* dhcp Pd (P63/mmc): PBEsol+DMFT electronic heat capacity coefficient 7.619 mJ/(mol K²) [measured: Pd (Fm-3m): Sommerfeld coefficient = 9 mJ/(mol K²) (crystalline)]
* V12Al3Sb (Pmmm): r2SCAN meta-GGA E_hull 84 meV atom⁻¹, E_coh per atom 4.53 eV/atom, density of states at the Fermi level 1.22 per eV per atom, bare electronic specific heat coefficient γ 45.9 mJ/(mol K²), crystallographic density Dx 5.98 g/cc, E_form (SOC) -0.193 eV/atom
* Tb3Co4Sn13 (Pm-3n): r2SCAN meta-GGA (remark: 4f levels left out) E_hull 40 meV atom⁻¹, density of states at the Fermi level 0.35 per eV per atom, bare electronic specific heat coefficient γ 16.8 mJ/(mol K²), crystallographic density Dx 8.75 g/cc, E_form (SOC) -0.255 eV/atom
* Bi2CaO6 (P-31m, trigonal): DFT (PBEsol) minimum optical phonon frequency ω_min at the Γ point (imaginary modes negative) 72.31 cm-1, mean linear thermal expansivity at 300 K 8.439 10⁻⁶/K, macroscopic Grüneisen parameter at 300 K 0.858, heat capacity at constant pressure (300 K) 181.98 J/(mol K), entropy at 298.15 K 204.03 J/(mol K)
* Ni5Pt6Mo (Immm, orthorhombic): PBEsol+DMFT electronic heat capacity coefficient 62.29 mJ/(mol K²)
* S-As-Ge glass (32 at.% As and 10 at.% Ge, balance S): r2SCAN+rVV10 (remark: a learned potential made the glass) S_vib(300 K) 3.99 k_B per atom, zero-point energy (ZPE) 38.6 meV atom⁻¹
* RuAg (P4/mmm, tetragonal): PBEsol+DMFT electronic heat capacity coefficient 8.982 mJ/(mol K²)
* Ag3Sc2Y3 (Immm, orthorhombic): r2SCAN meta-GGA E_hull 23 meV atom⁻¹, E_coh per atom 3.85 eV/atom, density of states at the Fermi level 0.92 per eV per atom, bare electronic specific heat coefficient γ 17.28 mJ/(mol K²), crystallographic density Dx 5.85 g/cc
* Fe4B3 (Pnma, orthorhombic): r2SCAN meta-GGA E_hull 15 meV atom⁻¹, E_coh per atom 5.56 eV/atom, density of states at the Fermi level 0.42 per eV per atom, bare electronic specific heat coefficient γ 6.86 mJ/(mol K²), crystallographic density Dx 7.05 g/cc
* Ac2Rh (R-3m): r2SCAN+rVV10 E_hull 0.0 meV atom⁻¹, E_coh per atom 5.06 eV/atom, density of states at the Fermi level 0.77 per eV per atom, bare electronic specific heat coefficient γ 5.46 mJ/(mol K²), crystallographic density Dx 8.54 g/cc, E_form (SOC) -0.558 eV/atom
* YBi2TaO8 (Cmmm): r2SCAN meta-GGA E_hull 118 meV atom⁻¹, E_coh per atom 5.49 eV/atom, density of states at the Fermi level 0.23 per eV per atom, bare electronic specific heat coefficient γ 6.5 mJ/(mol K²), crystallographic density Dx 7.93 g/cc, E_form (SOC) -2.128 eV/atom
* NbPt5 (Cmmm): r2SCAN meta-GGA E_hull 15 meV atom⁻¹, E_coh per atom 6.33 eV/atom, density of states at the Fermi level 0.75 per eV per atom, bare electronic specific heat coefficient γ 10.56 mJ/(mol K²), crystallographic density Dx 19 g/cc, E_form (SOC) -0.501 eV/atom
* Sn2Au7Rb4 (R-3m, rhombohedral): r2SCAN meta-GGA E_hull 0.0 meV atom⁻¹, E_coh per atom 2.96 eV/atom, density of states at the Fermi level 0.25 per eV per atom, bare electronic specific heat coefficient γ 7.7 mJ/(mol K²), crystallographic density Dx 8.22 g/cc, E_form (SOC) -0.379 eV/atom
* GaRuZr (Imma, orthorhombic): PBEsol+DMFT electronic heat capacity coefficient 7.965 mJ/(mol K²)
* HfAg2Cs2S4 (C222, orthorhombic): r2SCAN+rVV10 vibrational entropy S_vib at T = 50 K 78.3 J/(mol K), vibrational entropy S_vib at T = 100 K 167.4 J/(mol K), vibrational entropy S_vib at T = 200 K 291.6 J/(mol K), vibrational entropy S_vib at T = 298 K 373.5 J/(mol K), vibrational entropy S_vib at T = 600 K 524.7 J/(mol K), vibrational entropy S_vib at T = 1000 K 639.0 J/(mol K)
* CuNb2P (P21/m, monoclinic): r2SCAN meta-GGA E_hull 71 meV atom⁻¹, E_coh per atom 5.66 eV/atom, density of states at the Fermi level 0.31 per eV per atom, bare electronic specific heat coefficient γ 2.96 mJ/(mol K²), crystallographic density Dx 7.90 g/cc
* Co2FeNb (P4/mmm, tetragonal): r2SCAN meta-GGA E_hull 147 meV atom⁻¹, E_coh per atom 5.16 eV/atom, density of states at the Fermi level 0.51 per eV per atom, bare electronic specific heat coefficient γ 4.84 mJ/(mol K²), crystallographic density Dx 8.42 g/cc
* VCu3Se2S2 (Cmm2, orthorhombic): r2SCAN meta-GGA Cv (T = 50 K) 49.6 J/(mol K), Cv (T = 100 K) 108.8 J/(mol K), Cv (T = 200 K) 162.4 J/(mol K), Cv (T = 298 K) 180.8 J/(mol K), Cv (T = 600 K) 194.4 J/(mol K), Cv (T = 1000 K) 197.6 J/(mol K)
* AlZnAgTi (F-43m, cubic): PBEsol+DMFT electronic heat capacity coefficient 6.472 mJ/(mol K²)
* Sc4HfZr (C2/c): r2SCAN meta-GGA E_hull 32 meV atom⁻¹, E_coh per atom 4.67 eV/atom, density of states at the Fermi level 0.98 per eV per atom, bare electronic specific heat coefficient γ 13.86 mJ/(mol K²), crystallographic density Dx 5.15 g/cc, E_form (SOC) 0.022 eV/atom
* Bi2CdIrO8 (Cmmm): r2SCAN meta-GGA E_hull 78 meV atom⁻¹, E_coh per atom 3.91 eV/atom, density of states at the Fermi level 0.10 per eV per atom, bare electronic specific heat coefficient γ 2.9 mJ/(mol K²), crystallographic density Dx 8.80 g/cc, E_form (SOC) -0.881 eV/atom
* GaGeSe (R-3m, rhombohedral): r2SCAN+D4, harmonic upper bound over lower bound of the lowest forbidden phonon frequency range (DFT-r2SCAN, 1 if there is none) 1.07, zero-point energy EZP from r2SCAN phonons 32.0 meV atom⁻¹, S_vib(298 K, r2SCAN) 103.2 J/(mol K)
* Cr2P (Pnma, orthorhombic): PBEsol+DMFT electronic heat capacity coefficient 27.069 mJ/(mol K²)
* Au6Pd6Ba (Immm, orthorhombic): r2SCAN meta-GGA E_hull 69 meV atom⁻¹, E_coh per atom 3.88 eV/atom, density of states at the Fermi level 0.47 per eV per atom, bare electronic specific heat coefficient γ 14.6 mJ/(mol K²), crystallographic density Dx 13.72 g/cc, E_form (SOC) -0.244 eV/atom
* La2Sr2O5 (C2/c, monoclinic): r2SCAN, harmonic, at constant volume constant-volume heat capacity at 298 K (r2SCAN, harmonic approximation) 198.9 J/(mol K)
* IrZr8 (I4/mmm, tetragonal): r2SCAN meta-GGA E_hull 124 meV atom⁻¹, E_coh per atom 5.98 eV/atom, density of states at the Fermi level 1.37 per eV per atom, bare electronic specific heat coefficient γ 29.16 mJ/(mol K²), crystallographic density Dx 7.87 g/cc, E_form (SOC) -0.130 eV/atom
* AmMnO3 (Pnma, orthorhombic): r2SCAN+U E_hull 14 meV atom⁻¹, density of states at the Fermi level 0.07 per eV per atom, bare electronic specific heat coefficient γ 0.80 mJ/(mol K²), crystallographic density Dx 9.61 g/cc, E_form (SOC) -2.746 eV/atom
* Sn2Sc6N (Fm-3m, cubic): r2SCAN meta-GGA minimum optical phonon frequency ω_min at the Γ point (imaginary modes negative) 107.2 cm-1, mean linear thermal expansivity at 300 K 10.79 10⁻⁶/K, macroscopic Grüneisen parameter at 300 K 1.432, heat capacity at constant pressure (300 K) 215.91 J/(mol K), entropy at 298.15 K 281.52 J/(mol K)
* AgBa2Sb (Amm2, orthorhombic): r2SCAN+rVV10 E_hull 96 meV atom⁻¹, E_coh per atom 3.42 eV/atom, density of states at the Fermi level 0.07 per eV per atom, bare electronic specific heat coefficient γ 0.68 mJ/(mol K²), crystallographic density Dx 5.64 g/cc, E_form (SOC) -0.814 eV/atom
* PtBaSbO6 (P312, trigonal): r2SCAN meta-GGA Cv (T = 50 K) 38.7 J/(mol K), Cv (T = 100 K) 80.1 J/(mol K), Cv (T = 200 K) 138.6 J/(mol K), Cv (T = 298 K) 172.8 J/(mol K), Cv (T = 600 K) 208.8 J/(mol K), Cv (T = 1000 K) 218.7 J/(mol K)
* AgTi3C (Cmcm, orthorhombic): r2SCAN meta-GGA E_hull 56 meV atom⁻¹, E_coh per atom 5.33 eV/atom, density of states at the Fermi level 0.78 per eV per atom, bare electronic specific heat coefficient γ 9.20 mJ/(mol K²), crystallographic density Dx 5.93 g/cc
* Al2Co3Si (P-3m1, trigonal): PBEsol+DMFT electronic heat capacity coefficient 29.490 mJ/(mol K²)